Crystal	Symmetry	System	Functional	Remark	Result
Pd6PtAu5	Immm	-	DFT-r2SCAN	-	minimum Pd–Pt interatomic distance 2.79 Å; minimum Pd–Au interatomic distance 2.80 Å
trigonal Ba₂SrTe₃	P3̄m1, No. 164	-	r2SCAN+rVV10	-	m* of holes parallel to the (001) plane 0.67 m_e; hole effective mass along [001] 0.70 m_e
tetragonal AgLaOS(001) covered by hexagonal Mg(0001)	-	-	r2SCAN+rVV10	-	minimum interfacial distance 2.43 Å
Fe/4H-SiC(0001) Schottky contact	-	-	r2SCAN with HSE06 band edges	this method failed its lab check	Φ_Bn 1.59 eV; Φ_Bp 1.55 eV
palmierite-type tribasic barium phosphate	-	conduction-band electrons	r2SCAN + spin-orbit coupling	-	Seebeck coefficient S at T = 600 K and doping concentration 1e+18 cm⁻³ -704 μV K⁻¹; Seebeck coefficient S at T = 600 K and doping concentration 1e+19 cm⁻³ -506 μV K⁻¹; Seebeck coefficient S at T = 600 K and doping concentration 1e+20 cm⁻³ -309 μV K⁻¹; Seebeck coefficient S at T = 600 K and doping concentration 1e+21 cm⁻³ -128 μV K⁻¹
orthorhombic caesium ferrate (Cs₂FeO₄)	Pnma, No. 62	-	DFT-HSE06	-	calculated electronic band gap 3.49 eV
tetragonal LaMnCuP₂	I4̄m2, No. 119	-	DFT-r2SCAN	-	minimum Cu–P interatomic distance 2.38 Å; minimum Mn–P interatomic distance 2.38 Å; minimum La–P interatomic distance 3.18 Å
Dy3NiGaSe7	P63	-	r2SCAN+DMFT at 600 K, paramagnetic	4f moments left out; 4f levels left out	maximum instantaneous local moment along a single axis (DMFT) 1.86 μB; largest long-time local moment (z component, paramagnetic DMFT) 1.80 μB; DMFT band gap in the paramagnetic phase 2.41 eV
tetragonal La₂Pt₄P₃	I4̄m2, No. 119	-	DFT-r2SCAN	-	elastic modulus c11 240 GPa; elastic modulus c12 102 GPa; elastic modulus c13 103 GPa; elastic modulus c33 254 GPa; elastic modulus c44 50.1 GPa; elastic modulus c66 32.9 GPa
tetragonal Mn₃Si₄	I4/mmm, No. 139	-	DFT-r2SCAN	-	bulk modulus K 232 GPa
tetragonal Ba₅PtSe₄	I4/mmm, No. 139	-	r2SCAN + spin-orbit coupling	The undoped crystal's own electrons and holes change the coefficient by 10 μV/K or more up to 10¹⁸ per cm³ at 900 K, and the second set's often at heavier doping and lower temperature too. Those values hang on the gap, and on giving electrons and holes the same relaxation time. r2SCAN usually makes a gap too narrow	Seebeck tensor component S_aa at 900 K without doping -677 μV K⁻¹
monoclinic Sr₂Cu(AsO₄)₂	C2/m, No. 12	-	DFT-r2SCAN	-	effective hole mass along a direction 4° from the a axis 5.9 m_e; hole effective mass along the b axis 17 m_e; m_h at 4° to the (001) plane normal 44 m_e
Sb₃Ta gate electrode on HfO₂	-	-	DFT-r2SCAN	a learned potential made the glass; this method failed a lab check: effective work function on HfO₂	WF_eff 4.55 eV
monoclinic CsCaTiF₆	C2/m, No. 12	-	r2SCAN+U	-	effective hole mass along a direction tilted 2° from the c axis 13 m_e
KNa4CuO2Se	P4/mmm	-1.5% uniaxial strain along [001]	HSEsol	-	calculated electronic band gap 2.79 eV
Ti5TaZn4	P4/mmm	-	DFT-r2SCAN	-	Ti 3d projected DOS at the Fermi level (states/eV per Ti atom) 0.78; Ta 5d projected DOS at the Fermi level (states/eV per Ta atom) 0.60; Zn 3d projected DOS at the Fermi level (states/eV per Zn atom) 0.008
trigonal BaSr₂TiAl₂O₉	P3̄m1, No. 164	-	WC	doubtful: it includes the strain energy of another functional's geometry	alloy formation enthalpy from the P3̄m1 parent compounds Sr₃TiAl₂O₉ and Ba₃TiAl₂O₉ 7.204 meV per atom
Ba3SrTa2O9	P63/m	-	DFT-HSE06	-	ε_∞ 3.55; RI 1.88; birefringence 0.084; R (below E_g) 0.094; optical polarizability 27.2 Å³ per formula unit
monoclinic Co(VO)₂(PO₄)₂	P2₁/c, No. 14	-	r2SCAN+U shifted to the HSE06 gap	-	index of refraction at 589 nm along a principal axis tilted 13° from a 1.87; index of refraction along b at a wavelength of 589 nm 1.88; refractive index at 589 nm at 17° to the c axis 2.12
rhombohedral CsCo₂PuBr₈	R3̄, No. 148	-	r2SCAN+U	-	volumetric mass density 4.56 g/cc
Rb2CeU2S6	C2/m	-	r2SCAN+rVV10	-	energy above hull (E_hull) 22 meV per atom; cohesive energy 5.22 eV atom⁻¹; volumetric mass density 4.76 g/cc; ΔE_f with SOC -1.897 eV atom⁻¹
tetragonal Hf₂Ge	I4/mcm, No. 140	-1% uniaxial deformation along [110]	r2SCAN+SOC	-	D(E) averaged from about 0.2 eV below to about 0.2 eV above E_F 0.336 states/eV per atom; E_strain 1.363 meV per atom; uniaxial tensile stress (negative in compression) -2.305 GPa
Tl3Mn2ZrSe6	C2/m	-	r2SCAN+rVV10	-	atomic volume 24.7 Å³/atom
PdCu6Sn	P-6m2	-	DFT-r2SCAN	-	bulk modulus K 148 GPa